Simulation summary

Q: What does r2SCAN+rVV10 give for a film of defect chalcopyrite ZnIn₂Te₄(100) on cubic BP(100)?
A: The d_min (film–substrate) is 2.21 Å and the interface dipole is -0.13 eV.

Task: estimate the r2SCAN+rVV10 result for C2/m Ni3Sn4(100) on Pnma LaBO3(100).
Answer: d_min (film–substrate) 1.93 Å